Simulation summary

Q: What does mBEEF give for AuCrS₂ [#166] (-2% biaxial strain parallel to (101̄0))?
A: The maximum spin magnetic moment on a single atom is 3.055 μB.

Q: What does DFT (r2SCAN) give for Au₂Y₄Zn [#166]?
A: The interband ε_2 at 0.5 eV is 86, the interband ε_2 at 0.75 eV is 39, the interband ε_2 at 1 eV is 31, the interband ε_2 at 1.25 eV is 22, the interband ε_2 at 1.5 eV is 15 and the interband ε_2 at 2 eV is 8.8.

Task: estimate the r2SCAN+rVV10 result for Cs₄Se₅U [#79].
Answer: m_h (∥ ab) 4.3 m_0 and m_h* (∥ c) 12 m_0

Q: What does DFT (r2SCAN) give for tetrataenite (FeNi)?
A: The maximum local magnetic moment is 2.96 μB, the J_s is 1.84 T, the abs((N_↑ − N_↓)/(N_↑ + N_↓)) at E_F is 55 % and the energy by which FM order is favored over the best competing order is 137 meV per magnetic atom.
In the lab, Fe0.5Ni0.5 (alloy, Fm-3m) shows an ordered moment of 2.54 μB (single crystal, for Fe, 300 K, disordered, neutron scattering). In the lab, FeNi (Fm-3m) shows a saturation magnetisation of 1.596 T (298 K).